DFT results

Task: estimate the r²SCAN+rVV10 result for the 237Np nuclear gamma resonance (NGR) spectrum of K<sub>3</sub>CrNp<sub>3</sub>S<sub>8</sub> (potassium chromium neptunium sulfide) (R-3m, rhombohedral).
Answer: isomer shift against NpAl2 (Np) 10 mm/s

Q: What does HSE06 give for AgHg<sub>2</sub>Br<sub>5</sub> (silver mercury bromide) (Cm, monoclinic)?
A: The computed least direct gap is 2.46 eV, the computed band gap with spin-orbit coupling is 1.90 eV and the computed least direct gap with spin-orbit coupling is 2.42 eV.

Task: estimate the r²SCAN result for LaY4Sc (C2/m).
Answer: electrons per atom (filled shells, Sc 3d) 1.6 and band centre from the Fermi level (filled shells, Sc 3d) -0.77 eV

Task: estimate the r²SCAN result for Ca2Pt2Ag (Immm).
Answer: bulk modulus 86 GPa

Task: estimate the r²SCAN+rVV10 result for tetragonal BaSe<sub>3</sub>(100) on an orthorhombic Y<sub>3</sub>TaO<sub>7</sub>(110) substrate, coincidence cell 2.
Answer: work of separation 1.03 J/m², shortest distance across 2.48 Å and interface dipole 0.726 eV

Task: estimate the r²SCAN result for Ti<sub>5</sub>Si<sub>2</sub>C<sub>3</sub> MAX phase.
Answer: mean Bader basin volume (Ti) 8.8 Å³, mean Bader basin volume (Si) 20.8 Å³ and mean Bader basin volume (C) 12.7 Å³

Q: What does HSE06 give for a hafnium monovacancy adjacent to a phosphorus-on-silicon substitution in HfSiO<sub>4</sub> (I4<sub>1</sub>/amd, tetragonal) (remark: the host may rearrange around P_Si–v_Hf(+1); P_Si–v_Hf can rearrange into a lower defect)?
A: The transition level above valence band (+1/-1) is 1.43 eV and the transition level below conduction band (+1/-1) is 5.81 eV.

Q: What does r²SCAN+rVV10 give for Re<sub>2</sub>O<sub>5</sub>(SO<sub>4</sub>)<sub>2</sub> (Pba2, orthorhombic)?
A: The formation energy is -1.47 eV/atom.

Task: estimate the r²SCAN result for the (110) face of HfZrO<sub>4</sub> (hafnium zirconium oxide) (I4<sub>1</sub>/amd, tetragonal) (5.3 Å film).
Answer: surface ionization energy 4.40 eV

Task: estimate the r²SCAN result for TiPdGe (titanium palladium germanide) (P-62m, hexagonal).
Answer: shear modulus 65.9 GPa, Young's modulus 174 GPa, Poisson ratio 0.32, density 8.08 g/cm³, hydrostatic bulk modulus 163 GPa and universal anisotropy index 0.35

Task: estimate the HSE06 result for a (10-11)-oriented slab of Ti<sub>2</sub>Ta intermetallic (about 9 Å thick, with Hf for the outermost Ti).
Answer: computed band gap 0.00 eV

Measurements on BiOI (P4/nmm) find a smallest direct gap of 1.94 eV (298 K, optical absorption), a band gap of 1.79 eV (matlockite (PbFCl) type) and a density of 7.92 g/cm³.
Q: What does HSE06+D3 give for tetragonal BiOI (P4/nmm, tetragonal)?
A: The computed least direct gap is 2.60 eV, the computed band gap with spin-orbit coupling is 1.96 eV, the density is 8.39 g/cm³ and the energy above competing phases is -55 meV/atom.

Task: estimate the r²SCAN result for HfTaN (hafnium tantalum nitride) (P3m1, trigonal).
Answer: states at the Fermi level 0.20 per eV per atom

Q: What does r²SCAN give for MgAl<sub>2</sub>O<sub>4</sub> (magnesium aluminum oxide) (P2<sub>1</sub>/m, monoclinic)?
A: The magnetic moment is 0.00 μB/atom.

Task: estimate the r²SCAN result for Sc<sub>3</sub>Cu<sub>4</sub>Ge<sub>2</sub>Si<sub>2</sub> (Immm, orthorhombic).
Answer: interband ε2 (0.5 eV) 39, interband ε2 (0.75 eV) 21, interband ε2 (1 eV) 18, interband ε2 (1.25 eV) 16, interband ε2 (1.5 eV) 17 and interband ε2 (2 eV) 21

Task: estimate the HSE06 result for a magnesium-on-scandium substitution in ScInSe<sub>2</sub> (scandium indium selenide) (R3m, rhombohedral).
Answer: transition level above valence band (0/-1) 0.00 eV and transition level below conduction band (0/-1) 0.40 eV

Q: What does r²SCAN give for PdIn (Pm-3m)?
A: The strongest Raman line efficiency is 0 ×10⁻⁹ per cm per sr and the total Raman efficiency is 0 ×10⁻⁹ per cm per sr.

Q: What does r²SCAN+rVV10 give for Ba<sub>2</sub>ZnSe<sub>3</sub> (barium zinc selenide) (Pnma, orthorhombic)?
A: The highest phonon frequency is 226 cm-1, the mean phonon frequency is 115 cm-1, the Debye temperature of the mean phonon frequency is 220 K, the widest phonon gap is 0 cm-1, the zero point energy is 21.4 meV/atom and the isochoric specific heat at 298 K is 0.252 J/(g K).

Q: What does linear response in r²SCAN give for Ba3ZnIn (Cmcm)?
A: The electron-phonon coupling λ is 0.34.

Q: What does r²SCAN with HSE06 band edges give for a carbon-on-oxygen substitution in Na<sub>3</sub>AgO<sub>2</sub> (sodium silver oxide) (Ibam, orthorhombic) (in the growth that favours it most)?
A: The formation energy with Fermi level at valence band top (charge +3) is 8.80 eV, the formation energy with Fermi level at valence band top (charge +2) is 8.70 eV, the formation energy with Fermi level at valence band top (charge +1) is 8.04 eV, the formation energy with Fermi level at valence band top (charge 0) is 9.06 eV, the formation energy with Fermi level at valence band top (charge -1) is 11.04 eV and the formation energy with Fermi level at valence band top (charge -2) is 14.04 eV.

Q: What does r²SCAN with HSE06 band edges give for a silicon-on-nitrogen substitution in Al<sub>5</sub>C<sub>3</sub>N (P6<sub>3</sub>mc, hexagonal) (in the growth that favours it most) (remark: further charges may be stable)?
A: The formation energy with Fermi level in mid gap is 3.01 eV.

Task: estimate the PBEsol result for LaY3Zn3Ga (R-3m) (R-3m order with 50% unlike pairs).
Answer: bulk modulus 63 GPa

Task: estimate the r²SCAN+rVV10 result for Y<sub>2</sub>ScIn<sub>3</sub>Te<sub>6</sub> (yttrium scandium indium telluride) (C2/m, monoclinic).
Answer: states at the Fermi level per eV per atom of its element (Y 4d) 0.12, states at the Fermi level per eV per atom of its element (Sc 3d) 0.20, states at the Fermi level per eV per atom of its element (In 5s) 0.004, states at the Fermi level per eV per atom of its element (In 5p) 0.004, states at the Fermi level per eV per atom of its element (Te 5s) 0.001 and states at the Fermi level per eV per atom of its element (Te 5p) 0.008

Q: What does r²SCAN give for BaCoNiGe<sub>2</sub> (barium cobalt nickel germanide) (I-4m2, tetragonal)?
A: The states at the Fermi level per eV per atom of its element (Ba 5d) is 0.25, the states at the Fermi level per eV per atom of its element (Co 3d) is 0.51, the states at the Fermi level per eV per atom of its element (Ni 3d) is 0.39, the states at the Fermi level per eV per atom of its element (Ge 4s) is 0.027 and the states at the Fermi level per eV per atom of its element (Ge 4p) is 0.32.